DFT results

Mg2Hg3STe4 (#160) by r2SCAN+SOC => unit-cell volume (hexagonal axes) 979.0 Å³, number of formula units Z 3, volume per atom 32.63 Å³